Calculated properties

Crystal & Space group & Case & Theory & Remark & Result \\
\hline
Ca2PdPtZn & Imm2 & (110) surface, ending in Zn over Ca & DFT (r2SCAN) & - & work function 3.30 eV \\
CaGeZn & No. 194 & (0001) surface plane & DFT (r2SCAN) & - & work function 1.59 eV \\
Ca$_5$Po$_4$Se & No. 71 & - & r²SCAN+rVV10 shifted to the HSE06 gap & - & calculated energy difference ΔE (absorption onset minus band gap) 1.04 eV; direct absorption onset at α = 10 μm⁻¹ 3.27 eV; direct-transition absorption coefficient α(589 nm) 0.00 per μm; ideal PCE at 0.5 μm absorber thickness (direct transitions only) 3.7 % \\
Mo$_5$Sc & No. 123 & - & HSE03 & - & calculated VBM–CBM gap 0.00 eV \\
cubic GeTe(110) grown on rhombohedral LaAlO$_3$(11-20) & - & - & r²SCAN+rVV10 & - & work of separation 0.613 J/m²; minimum interfacial distance 1.95 Å; dipole-induced potential shift at the interface 0.633 eV \\
CoTaO3 & R-3 & - & r²SCAN+rVV10 & - & volume per atom 10.9 Å^3/atom \\
GaGeNi & No. 216 & (110) surface plane, top layer GaGeNi, then GaGeNi & DFT (r2SCAN) & - & direction-averaged surface stress (tensile positive) 1.9 N/m \\
AgAl$_2$Zn$_3$ & No. 6 & - & SevenNet-l3i5 (machine-learned potential) & doubtful: it relaxed to a cell whose proportions differ from the given one's by over 8% & frequency of the highest optical mode at Γ in the computed cell 261.9 cm⁻¹; E$_{mix}$ (ref. Ag$_2$Al and Zn$_2$Al, both Cmcm) -7.047 meV atom⁻¹ \\
GaN(0001)/Pt interface & - & - & DFT (r2SCAN) & - & interface energy -0.52 J/m² \\
CsPd2Cl8 & P2/m & - & r²SCAN+rVV10 & - & cesium 5p occupation number per atom 6.0; occupied Cs 5p band center relative to the Fermi level -6.30 eV; palladium 4d occupation number per atom 8.4; occupied Pd 4d band center relative to the Fermi level -3.39 eV; chlorine 3p occupation number per atom 5.3; occupied Cl 3p band center relative to the Fermi level -2.08 eV \\
V2W3Mo4 & P-3m1 & - & DFT (r2SCAN) & - & absorptive part of the interband relative permittivity at 0.5 eV 38; absorptive part of the interband relative permittivity at 0.75 eV 28; absorptive part of the interband relative permittivity at 1 eV 39; absorptive part of the interband relative permittivity at 1.25 eV 37; absorptive part of the interband relative permittivity at 1.5 eV 34; absorptive part of the interband relative permittivity at 2 eV 25 \\
C$_7$H$_6$N$_2$S$_3$ & No. 14 & - & r²SCAN+rVV10 & - & closest H–N contact distance 1.01 Å; closest C–H contact distance 1.08 Å; closest C–N contact distance 1.38 Å; nearest-neighbour C–C distance 1.39 Å; closest C–S contact distance 1.66 Å \\